Calculated properties

When germanium telluride (space group P63mc, #186) is calculated with r2SCAN+rVV10, the unit cell volume (Z = 4) is 224.2 Å³. When AgCSe3 (space group R-3c, #167) is calculated with DFT-PBEsol, the conventional cell volume (hexagonal axes, Z = 6) is 640.4 Å³.